Simulation summary

- Pb2BiTaO6 (C2/m): DFT (PBEsol) unit-cell volume 297.4 Å³, number of atoms in the cell 20
- Mg2AsN3 (Cmc21): HSE06 hybrid DFT conventional cell volume (Z = 4) 285.8 Å³